We ran HSE06+D3 on NaCaBi in Pnma and found that its volume of the unit cell is 339.8 Å³ and its number of formula units Z is 4.
We ran PET-OMat-S (machine-learned potential) on Na2CdZnP2 in P-6m2 and found that its cell volume (6 atoms) is 134.8 Å³ and its volume per atom is 22.47 Å³.
When AlVO3 in R-3 is calculated with r²SCAN, the conventional cell volume (hexagonal axes) is 278.1 Å³ and the number of atoms in the cell is 30.
When Ag2InAs in F-43m is calculated with r2SCAN+rVV10, the volume of the unit cell is 312.3 Å³, the number of atoms in the cell is 16 and the volume per atom is 19.52 Å³.
We ran r2SCAN+rVV10 on LiInTeSe in Cc and found that its cell volume is 465.6 Å³ and its number of atoms in the cell is 16.
We ran r²SCAN on Ag3HgVO4 in P1 and found that its unit-cell volume is 138.3 Å³ and its number of atoms in the cell is 9.
We ran r²SCAN on rutile MgF2 and found that its unit-cell volume (Z = 2) is 65.07 Å³ and its volume per atom is 10.85 Å³.
We ran r2SCAN+D3(BJ) on NbZnGa in P6_3/mmc and found that its volume of the conventional unit cell (Z = 2) is 91.39 Å³.
When BaMg2PtAu in I4mm is calculated with HSE, the conventional cell volume (Z = 2) is 241.6 Å³.
When Mn3Pd in P-6m2 is calculated with PET-OMat-S (machine-learned potential), the cell volume V is 49.14 Å³ and the number of formula units Z is 1.
When YAlOSe2 in P4/nmm is calculated with HISS+SOC, the volume of the conventional unit cell (10 atoms) is 189.9 Å³.
When 2H-AgGaO2 in P6_3/mmc is calculated with GGA-PBE, the conventional cell volume is 99.84 Å³ and the number of atoms in the cell is 8.
When ZrNi2Cd3 in P6/mmm is calculated with HSE03, the volume of the conventional unit cell (6 atoms) is 107.4 Å³.
We ran PET-MAD-S 1.6 (machine-learned potential) on Ag3AuCu2Sn2 in Pm and found that its unit cell volume is 139.6 Å³, its number of atoms in the cell is 8 and its volume per atom is 17.45 Å³.
When RhPb in P6/mmm is calculated with AM05, the cell volume V (6 atoms) is 123.2 Å³.
We ran AM05 on NbZr3CN3 in Pmm2 and found that its unit cell volume (Z = 1) is 93.41 Å³.